First-principles data

## orthorhombic Ba<sub>3</sub>B<sub>2</sub>As<sub>4</sub> in P2<sub>1</sub>2<sub>1</sub>2<sub>1</sub>, #19
r2SCAN results
cell volume V: 1150 Å³
number of formula units Z: 4
volume per atom: 31.95 Å³

## hexagonal InTlO<sub>2</sub> in P6<sub>3</sub>/mmc, #194
r2SCAN results
cell volume V (Z = 2): 123.4 Å³

## K2SnHfSe4 in P2/m
PBEsol results
cell volume V (Z = 1): 218.5 Å³

## trigonal Zn<sub>2</sub>MgP<sub>2</sub> in P-3m1, #164
LAK results
cell volume V: 88.45 Å³
number of formula units Z: 1

## monoclinic FeNiLiF<sub>6</sub> in Cm, #8
PBE results
cell volume V (36 atoms): 410.8 Å³

## tetragonal Y<sub>3</sub>Mg<sub>5</sub> in I4/mmm, #139
rev-vdW-DF2 results
cell volume V (16 atoms): 409.8 Å³

## tetragonal AlZnZr<sub>2</sub> in I4/mmm, #139
r2SCAN results
cell volume V: 150.4 Å³
number of formula units Z: 2

## orthorhombic ReMoS<sub>2</sub>Te<sub>2</sub> in Imm2, #44
PET-OMAD-S (machine-learned potential) results
cell volume V (24 atoms): 513.3 Å³